{"formula": "BiNb3TaN3", "sg": "Cm", "xc": "HSE06", "volume of the unit cell [Å³]": 236.8, "number of atoms in the cell": 16}
{"formula": "K4SeBr2", "sg": "R-3m", "xc": "r2SCAN+rVV10", "volume of the unit cell (hexagonal axes, 21 atoms) [Å³]": 757.5, "volume per atom [Å³]": 36.07}
{"formula": "Lu2Se3", "sg": "R-3c", "xc": "MACE-MPA-0 (machine-learned potential)", "volume of the unit cell (hexagonal axes) [Å³]": 819.5, "number of formula units Z": 6, "volume per atom [Å³]": 27.32}
{"formula": "RbSb2F7", "sg": "P2_1/m", "xc": "r2SCAN", "volume of the unit cell [Å³]": 377.4, "number of atoms in the cell": 20}
{"formula": "CsCl-type AlIr", "xc": "PBE", "volume of the unit cell (Z = 1) [Å³]": 27.42, "volume per atom [Å³]": 13.71}
{"formula": "Pb4As2O", "sg": "I4/mmm", "xc": "MACE-MPA-0 (machine-learned potential)", "volume of the unit cell (Z = 2) [Å³]": 370.5}
{"formula": "AlIn2N3", "sg": "Cmc2_1", "xc": "revPBE+D3(BJ)", "volume of the unit cell [Å³]": 330.5, "number of formula units Z": 4, "volume per atom [Å³]": 13.77}
{"formula": "Al2GaP3", "sg": "P3m1", "xc": "PET-OMAD-S (machine-learned potential)", "volume of the unit cell (Z = 1) [Å³]": 122.1, "volume per atom [Å³]": 20.35}